DFT results

1. orthorhombic Bi2MnRhO8 (Cmmm): r2SCAN meta-GGA volume 12.1 Å³/atom
2. beta-arsenic(III) telluride (R-3m): HSE06+D3 (remark: without spin-orbit coupling) calculated band gap 0.28 eV [experimental value: As2Te3 (C2/m): band gap 1.0 eV (298 K)]